triclinic Cs3AgCoO4 (P1, no. 1) was studied in r²SCAN, where its computed band gap equals 1.48 eV.
triclinic Na5H5B6O14 (P-1, no. 2) was studied in HSE06, where its computed band gap equals 6.05 eV.
Within HSE06, CdHfO3 (Pnma) is found to have a computed band gap of 4.06 eV.
HfNiSi (F-43m) was studied in GW (G0W0 from PBEsol), where its computed band gap equals 1.27 eV.